Calculated properties

Task: estimate the r2SCAN meta-GGA result for CmSF (P4/nmm).
Answer: mean electron effective mass 0.49 m_e

Task: estimate the r2SCAN meta-GGA result for Pt4Sc2Si3 (Cmce).
Answer: plasma frequency 2.90 eV, rms Fermi velocity 4.10 ×10⁵ m/s, resistivity times mean free path 26.1 ×10⁻¹⁶ Ω m², lowest plasma frequency 2.82 eV, highest plasma frequency 2.94 eV and resistivity times mean free path along best axis 25.8 ×10⁻¹⁶ Ω m²

Task: estimate the r2SCAN+rVV10 result for CuTe3Y4 (Pm-3m).
Answer: volume 27.9 Å³/atom

Task: estimate the r2SCAN meta-GGA result for Ta5In (Cmmm).
Answer: nearest neighbours (Ta–Ta) 2.80 Å and nearest neighbours (Ta–In) 2.91 Å

Q: What does DFT (PBEsol) give for Cd3S4Se2Zn3 (P3m1)?
A: The bulk modulus is 64 GPa.

Task: estimate the r2SCAN meta-GGA result for Pd8AuBi2 (C2/m).
Answer: mean interband ε2 from 800 to 2500 nm 51

Task: estimate the r2SCAN meta-GGA result for O6Sr2UZn (P21/c).
Answer: elastic constant (C44) 62.6 GPa, elastic constant (C55) 52.7 GPa, elastic constant (C66) 34.9 GPa, elastic constant (C15) 2.0 GPa, elastic constant (C25) 3.9 GPa and elastic constant (C35) -4.9 GPa

Q: What does DFT-LDA give for C2H4O2SSe (Pc) (P = 4.5 GPa)?
A: The hole mass (harmonic mean over directions) is 1.153 m_e.